| Crystal | Space group | Functional | Remark | Result |
|---|---|---|---|---|
| tetragonal TaGe | I4_1md, no. 109 | HSE06 | - | volume of the unit cell (Z = 4) 141.9 Å³ |
| tetragonal perovskite barium plumbate | - | PBEsol | - | volume of the unit cell (Z = 4) 312.4 Å³ |
| hexagonal Ce3Al | P6_3/mmc, no. 194 | PBE0 | - | volume of the unit cell (Z = 2) 241.9 Å³ |
| trigonal CaPbMgI6 | P312, no. 149 | r²SCAN+rVV10 | - | volume of the unit cell (9 atoms) 354.2 Å³ |
| orthorhombic VCoAl | Cmcm, no. 63 | r2SCAN | - | volume of the unit cell (Z = 4) 144.8 Å³; volume per atom 12.07 Å³ |
| Sc2AlGaN4 | R3m | r2SCAN | - | volume of the unit cell (hexagonal axes, 24 atoms) 242.5 Å³ |
| orthorhombic HfZrI6 | Pmm2, no. 25 | r²SCAN+rVV10 | - | volume of the unit cell 606.7 Å³; number of formula units Z 2; volume per atom 37.92 Å³ |
| tetragonal CaPdGa2Ge | I4mm, no. 107 | MACE-MPA-0 (machine-learned potential) | - | volume of the unit cell (Z = 2) 198.1 Å³ |
| MgCd3Zn2O6 | P3m1 | r2SCAN | - | volume of the unit cell (12 atoms) 167.4 Å³ |
| tetragonal Y2Hf2O5Se2 | I4/mmm, no. 139 | r²SCAN+rVV10 | - | volume of the unit cell 375.5 Å³; number of atoms in the cell 22 |
| tetragonal Ti2Co4GeAl | P4/mmm, no. 123 | PBEsol | - | volume of the unit cell (Z = 1) 95.96 Å³; volume per atom 12.00 Å³ |
| rhombohedral RbCrO2 | R-3m, no. 166 | r2SCAN | - | volume of the unit cell (hexagonal axes) 155.6 Å³; number of formula units Z 3; volume per atom 12.97 Å³ |
| monoclinic Sc4O3S3 | P2/m, no. 10 | PBE | - | volume of the unit cell (Z = 1) 160.2 Å³ |
| B3 beryllium telluride | - | PET-OMat-S (machine-learned potential) | - | volume of the unit cell (8 atoms) 182.0 Å³ |
| tetragonal AgTlSe2 | I-42d, no. 122 | PET-OMat-S (machine-learned potential) | - | volume of the unit cell 484.6 Å³; number of atoms in the cell 16 |
| ScZrRu2 | Fm-3m | r2SCAN | - | volume of the unit cell 268.8 Å³; number of atoms in the cell 16 |
| antiperovskite K3OBr | - | r²SCAN+rVV10 | - | volume of the unit cell 136.5 Å³; number of atoms in the cell 5 |
| tetragonal Fe4CoPd2Ni | P4/mmm, no. 123 | AM05 | - | volume of the unit cell 95.46 Å³; number of atoms in the cell 8 |
| rhombohedral Ca2Hf7O16 | R-3, no. 148 | PBEsol | - | volume of the unit cell (hexagonal axes) 896.3 Å³; number of atoms in the cell 75; volume per atom 11.95 Å³ |
| TaAu3 | P4/mmm | mBEEF | - | volume of the unit cell 67.41 Å³; number of atoms in the cell 4 |
| monoclinic Fe2Te | C2/m, no. 12 | PBEsol | - | volume of the unit cell 384.9 Å³; number of formula units Z 8 |
| Si2P2S | P42/mnm | r2SCAN | - | volume of the unit cell 469.8 Å³; number of formula units Z 4; volume per atom 23.49 Å³ |
| zinc-blende GeSi | F-43m, no. 216 | r2SCAN | - | volume of the unit cell 170.5 Å³; number of formula units Z 4 |
| L12 TiCo3 | - | r2SCAN | doubtful | volume of the unit cell 46.12 Å³; number of formula units Z 1 |